Calculated properties

BaAl2(P2O7)2 in No. 2, Ti_{Al} / DFT-HSE06 / transition level ε(+1/0) measured from the VBM 3.47 eV / donor ionization energy (+1/0) 4.00 eV / acceptor ionization energy (0/−1) 6.28 eV / transition level ε(0/−1) measured down from the CBM 1.20 eV / transition level ε(−1/−2) measured from the VBM 7.36 eV / transition level ε(−1/−2) measured down from the CBM 0.11 eV